First-principles data

hexagonal gallium iodate [P63, no. 173], at 600 K by DFT-r2SCAN → lattice thermal conductivity (a) 1.1 W/(m K), lattice thermal conductivity (b) 1.1 W/(m K), lattice thermal conductivity (c) 1.0 W/(m K)